At the Boltzmann equation in r2SCAN+U level, delafossite copper(I) gallium oxide (temperature: 300) shows a r2SCAN+U direction-averaged lattice thermal conductivity κ_L at room temperature of 27.1 W/(m K), a κ_lat along the lowest-conductivity axis (T = 300 K, BTE, r²SCAN+U) of 22.48 W/(m K), a r2SCAN+U Boltzmann-transport phonon thermal conductivity anisotropy factor (highest/lowest direction) at room temperature of 1.61, an average phonon linewidth-to-frequency ratio at room temperature from the Boltzmann transport equation with r2SCAN+U of 1.83 % and a coherence fraction κ_C/κ_L at room temperature (r2SCAN+U, BTE) of 0.57 %.